Calculated properties

r²SCAN predicts that the Co-Pd compound CoPd5 in R32 has a density of 11.2 g/cm³.
r2SCAN+U+SOC gives holes in Li2NiO3 in C2/m a Seebeck coefficient at 900 K (doping 1e+18 per cm³) of 843 μV/K, a Seebeck coefficient at 900 K (doping 1e+19 per cm³) of 653 μV/K, a Seebeck coefficient at 900 K (doping 1e+20 per cm³) of 455 μV/K and a Seebeck coefficient at 900 K (doping 1e+21 per cm³) of 262 μV/K.
r²SCAN predicts that Ag3Se2 (silver selenide) in P-42_1m has an energy of formation of -0.07 eV/atom.
r²SCAN gives a randomly mixed alloy of BaNbxTi1−xO3 (x = 0.75) in Pm-3m a volume of 13.5 Å³/atom.
r²SCAN gives Er2Cu(SO4)2(TeO3)2 in P-1 an elastic constant (C24) of -0.8 GPa, an elastic constant (C25) of -5.8 GPa, an elastic constant (C26) of -2.9 GPa, an elastic constant (C34) of -0.7 GPa, an elastic constant (C35) of -3.0 GPa and an elastic constant (C36) of 12.1 GPa.
MPB, on r2SCAN with the gap of HSE06 predicts that Sr5Nb4O15 in P-3m1 (gap: HSE06) has a shortest wavelength at which a waveguide's dispersion is anomalous of 627 nm.
r²SCAN predicts that Ba2BeN2 in I4/mmm has an energy above hull of 30 meV/atom, a cohesive energy of 4.35 eV/atom and a density of 5.06 g/cm³.
DFT-LDA gives Bi4Sb2S3 in P-3m1 (remark: doubtful: it includes the strain energy of another functional's geometry) an energy of formation of -0.17 eV/atom.
r2SCAN+rVV10 predicts that NdSbTe in P4/nmm has a reflectance (450 nm) of 40 %, a reflectance (550 nm) of 28 %, a reflectance (633 nm) of 35 % and a reflectance (650 nm) of 37 %.
r²SCAN predicts that MoPd3Pt4 in I4/mmm (remark: metallic, and in good metals electrons carry most of the heat) has a bulk over shear modulus of 2.77, a longitudinal sound speed of 4.64 km/s, a transverse sound speed of 2.29 km/s, a mean sound speed of 2.57 km/s, a Debye temperature of 310 K and a minimum lattice thermal conductivity of 0.84 W/(m K).
HSE gives Tl2Ni2TeO6 in C2/m a sizes of the largest moments within atomic spheres (Ni) of 1.71 μB.
r2SCAN+rVV10 gives Pnma InSbS3(001) on P-4m2 CdZnTe2(100) [zincblende (110)] a work of separation of 0.18 J/m², a shortest distance across of 3.00 Å and an interface dipole of -0.05 eV.